Computed values

r²SCAN+SOC predicts that IrCuGa2 (P4/mmm) has a V/N of 14 Å3/atom.